Y₄ZnIn (P4/mmm) was studied in r²SCAN, where its imaginary dielectric function ε_2 (interband only) at 0.5 eV equals 50, its imaginary dielectric function ε_2 (interband only) at 0.75 eV equals 28, its imaginary dielectric function ε_2 (interband only) at 1 eV equals 34, its imaginary dielectric function ε_2 (interband only) at 1.25 eV equals 26, its imaginary dielectric function ε_2 (interband only) at 1.5 eV equals 18 and its imaginary dielectric function ε_2 (interband only) at 2 eV equals 16.
Within r²SCAN, BaCu3S3 (R-3) is found to have an imaginary dielectric function ε_2 (interband only) at 0.5 eV of 17, an imaginary dielectric function ε_2 (interband only) at 0.75 eV of 6.1, an imaginary dielectric function ε_2 (interband only) at 1 eV of 2.1, an imaginary dielectric function ε_2 (interband only) at 1.25 eV of 0.29, an imaginary dielectric function ε_2 (interband only) at 1.5 eV of 0.17 and an imaginary dielectric function ε_2 (interband only) at 2 eV of 0.91.